We ran PBEsol on tetragonal KCdSb (P4/nmm) and found that its bulk elastic modulus is 25 GPa.

When rhombohedral BaBiO3 (R-3) is calculated with r²SCANh, the E_form is -1.96 eV atom⁻¹.

When rhombohedral Ge2Te (R3m) is calculated with r²SCAN+D4, the E_form is 0.05 eV atom⁻¹.

When Ni2ZnSi2 (P-3m1) is calculated with r2SCAN, the E_form is -0.38 eV atom⁻¹.